Compound, Symmetry, Method, Result
"MoSe2 containing 10^20.67 Nb atoms/cm³, grown at 1100 °C and anion richness 0.7 (0 = anion-poor, 1 = anion-rich)", -, VASP (PBEsol with hybrid band edges), log₁₀(p/cm⁻³) 20.67; acceptor energy level 0.147 eV; log10 dopant solubility [cm^-3] 20.77; dopant supersaturation -0.0627 eV
ZrMn4ZnGa2, I41/amd, r2SCAN, "site magnetic moment (max.) 3.45 Bohr magnetons; saturation magnetic polarisation Js 1.18 T; modulus of the electron spin polarization P(EF) 27 %; lowest energy among non-FM spin configurations, referenced to FM 30 meV per magnetic atom"
LaPdGe3, I4mm, r2SCAN, density ρ 7.58 g/cm³; E_compound − E_competing phases 2 meV per atom; cohesive energy (E_coh) 4.64 eV atom⁻¹; density of states at the Fermi level 0.23 per eV per atom
MgZr4C3, R-3m, r2SCAN, formation enthalpy -0.80 eV atom⁻¹